When tetragonal CaPt3B (space group P4mm, tetragonal) is calculated with HSE06 (remark: without LO-TO splitting), the highest zone-center phonon frequency is 604 cm-1.